Q: What does MACE-MPA-0+D3(BJ) (machine-learned potential) give for tetragonal LuOBiS<sub>2</sub> (P4/nmm, tetragonal)?
A: The volume of the unit cell (Z = 2) is 205.8 Å³.

Q: What does DFT-PBEsol give for trigonal TiNbAu (P-3m1, trigonal)?
A: The cell volume V is 99.16 Å³ and the number of formula units Z is 2.

Q: What does DFT-PBEsol give for cubic GeV<sub>2</sub>N<sub>4</sub> (Fd-3m, cubic)?
A: The unit-cell volume (56 atoms) is 542.6 Å³.

Task: estimate the PET-OMat-S+D3(BJ) (machine-learned potential) result for monoclinic Ga<sub>6</sub>N<sub>2</sub>P<sub>3</sub>As (Cm, monoclinic).
Answer: unit cell volume (Z = 2) 415.3 Å³

Q: What does revPBE+D3 give for CdI2-type manganese diiodide (remark: D3 may have made this false)?
A: The unit cell volume (3 atoms) is 93.51 Å³.

Q: What does r2SCAN+rVV10 give for Sr2ZrGeO6 (Amm2)?
A: The cell volume (20 atoms) is 255.6 Å³ and the volume per atom is 12.78 Å³.

Task: estimate the PET-MAD-S 1.6 (machine-learned potential) result for CsCl-type cesium hydride.
Answer: cell volume V (Z = 1) 55.70 Å³

Q: What does LAK give for hexagonal aluminium phosphide (P-6m2, hexagonal)?
A: The cell volume is 33.13 Å³ and the number of formula units Z is 1.

Task: estimate the MACE-MPA-0 (machine-learned potential) result for Ru5Ir (P4/mmm).
Answer: conventional cell volume (6 atoms) 84.60 Å³

Q: What does DFT-r2SCAN give for tetragonal Sc<sub>2</sub>FePd (P4/mmm, tetragonal)?
A: The cell volume V is 68.28 Å³, the number of atoms in the cell is 4 and the volume per atom is 17.07 Å³.

Q: What does revPBE+D3(BJ) give for fcc elemental silver?
A: The cell volume is 66.44 Å³, the number of atoms in the cell is 4 and the volume per atom is 16.61 Å³.

Task: estimate the DFT-r2SCAN result for monoclinic Li<sub>3</sub>NdHo<sub>2</sub>Se<sub>6</sub> (C2/m, monoclinic).
Answer: cell volume (24 atoms) 565.7 Å³